First-principles data

monoclinic Ti4SeS3Te4 (#8) / rev-vdW-DF2 / volume of the conventional unit cell 555.5 Å³ / number of formula units Z 2 / volume per atom 23.15 Å³
hexagonal CsSmO2 (#194) / r2SCAN meta-GGA / conventional cell volume (8 atoms) 156.2 Å³